Simulation summary

## MgCd3Te4 in I-42m
r2SCAN+rVV10 and r2SCAN results
remark: signs depend on the cell's orientation
piezoelectric coefficient d14: 5.7 pC/N
piezoelectric coefficient d36: 5.7 pC/N

## Sm2Ti2O5S2 in I4/mmm, O monovacancy (VO), Wyckoff site 8g, x = 0, y = 0.5, z = 0.1
r2SCAN with HSE06 band edges results
remark: further charges may be stable; 4f levels left out
(2+/0) thermodynamic transition level above the valence band edge: 1.58 eV
(2+/0) thermodynamic transition level below the conduction band edge: 0.39 eV

## Ti2CBi in R-3m
r²SCAN results
wavelength of the dip in reflectivity: 480 nm
reflectivity at the dip: 45 %

## Pb7Sb2F20 in Imm2
r2SCAN, of the electrons alone, at long wavelengths results
optical birefringence: 0.028
refr. index: 1.772

## Cu2GaAlO4 in P-3m1, Ho on Cu's site, in the growth that favours it most
r2SCAN with HSE06 band edges results
remark: further charges may be stable
formation energy ΔE_f with the Fermi level at the center of the bandgap: 5.30 eV

## KNa3F4 in Cmmm
r²SCAN results
Na–F nearest-neighbor distance: 2.29 Å
K–F nearest-neighbor distance: 2.51 Å

## glassy Al0.8Si0.2O1.6
r2SCAN+rVV10 results
remark: a learned potential made the glass
average Al Born effective charge Z*: 2.78 e
average O Born effective charge Z*: -1.78 e
average Si Born effective charge Z*: 3.14 e

## Co5Pt in Amm2
r²SCAN results
saturation magnetisation μ_0M_s: 1.60 T
spin polarisation at the Fermi level: -66 %

## BaZn3(BO3)2F2 in P-3
r²SCAN results
mean atomic volume: 11.4 Å3/atom

## InTa2S4 in Pmm2
r²SCAN results
formation energy: -1.11 eV/atom

## Mg2LaPt2 in P4/mmm, neutral La on the Mg site (LaMg), 30-atom supercell
r²SCAN results
N(E) within ~0.4 eV of E_F: 0.557 states/eV per atom

## V3WAl2C2 in P3m1
r2SCAN+rVV10 results
magnetic moment: 0.00 μB/atom

## glassy Al0.72Zr0.17Si0.11O1.64
r2SCAN with HSE06's shift results
remark: a learned potential made the glass
calculated E_g (Tauc): 5.622 eV
real part of the refractive index at 633 nm: 1.749

## Na2LaPuO6 in P21/c
r²SCAN results
energy above the convex hull: 33 meV per atom
cohesive energy (E_coh): 5.27 eV/atom
D_calc: 6.05 g/cm3
formation energy per atom including spin-orbit coupling: -2.704 eV/atom

## Al2GeO4 in Ama2, electrons
HSE06+SOC results
300 K Seebeck coefficient when doped to 1e+18 carriers per cubic centimeter: -504 μV K⁻¹
300 K Seebeck coefficient when doped to 1e+19 carriers per cubic centimeter: -310 μV K⁻¹
300 K Seebeck coefficient when doped to 1e+20 carriers per cubic centimeter: -155 μV K⁻¹
300 K Seebeck coefficient when doped to 1e+21 carriers per cubic centimeter: -70 μV K⁻¹

## FeRh5Al4 in P4/mmm
r²SCAN results
ρλ along the worst axis: 33.4 ×10⁻¹⁶ Ω m²
current spin polarisation P: 42 %

## BaSm2ZnO5 in Pnma
revPBE results
ε_s: 31.3
experiment: static permittivity = 19.5 (ceramic, at microwave frequency)

## BaAu12 in I4/mmm
r²SCAN results
average net Bader charge per Ba atom: 1.42 e
average net Bader charge per Au atom: -0.12 e

## HgTiVI6 in P312
r2SCAN+U+rVV10 results
formation energy: -0.59 eV/atom

## Sr3ScRu2O9 in P-3m1
r²SCAN results
g(E_F): 0.15 per eV per atom

## Y5In in P4/mmm
HSE06 results
lowest zone-centre optic mode frequency (negative when imaginary): 60.23 1/cm

## Li3AlSiO5 in Pna21
r²SCAN results
single-crystal elastic constant C44: 67.0 GPa
single-crystal elastic constant C55: 57.5 GPa
single-crystal elastic constant C66: 55.5 GPa

## ScTiNi4Al2 in P4/mmm, substitutional W on the Ti site (WTi), 1-in-4 replacement
r²SCAN results
substitution energy E_sub: 1.61 eV

## CuMnTeO6 in P42nm, at T = 600 K
r2SCAN+U results
cubic force at classical thermal amplitudes (% of harmonic): 21
four-phonon percentage of the total scattering rate of heat-carrying phonons: 7
percentage contribution of tunneling to thermal conductivity: 12

## Pd5CuAs in P4/mmm, neutral Cu on the Pd site (CuPd) (12-fold site), 28-atom supercell
WC results
N(E) within ~0.4 eV of E_F: 0.551 states/eV per atom

## NaK2F3 in I4/mmm
DD-r2SCANH results
calculated band gap: 12.07 eV

## TiIr7 in Fm-3m, (001)-plane biaxial strain: -1%
HSE06 results
mean atomic volume: 13.9 Å3/atom

## TlIBr2 in R-3m
r2SCAN+SOC results
spin-splitting energy ΔE (VB): 0.00 meV
spin-splitting parameter α of the valence band: 0.00 eV Å
conduction-band spin splitting: 0.00 meV
spin-splitting strength α in the conduction band: 0.00 eV Å

## CuGa5Te8 in C2, neutral Te monovacancy (VTe) (site 3 of 4), 42-atom supercell
PBEsol0 results
calculated largest gap near E_F: 1.541 eV
calculated energy gap between occupied and unoccupied states: 1.541 eV

## YWO4Br in C2/m
r2SCAN+SOC results
spin-splitting energy ΔE (VB): 0.00 meV
spin-splitting parameter α of the valence band: 0.00 eV Å
conduction-band spin splitting: 0.00 meV
spin-splitting strength α in the conduction band: 0.00 eV Å

## LiSr2(CN2)Br3 in Fd-3m, interstitial H (H_{i}), optimal growth conditions for forming the defect
r2SCAN with HSE06 band edges results
formation energy ΔE_f with the Fermi level at the center of the bandgap: 1.60 eV

## Sc4Mg3Pd in P4/mmm
r²SCAN results
ω_p: 3.36 eV
root-mean-square Fermi velocity: 3.64 ×10⁵ m/s
ρλ: 17.3 ×10⁻¹⁶ Ω m²
smallest principal plasma frequency: 3.34 eV
maximum Drude plasma frequency: 3.37 eV
resistivity scaling figure of merit ρλ for the best axis: 17.2 ×10⁻¹⁶ Ω m²